Simulation summary

DFT-HSE06 gives HfTaNb (Imma) an enthalpy of formation of 0.08 eV per atom.
DFT-r2SCAN predicts that Gd3Ni7B2 (P63/mmc) has an enthalpy of formation of -0.44 eV per atom.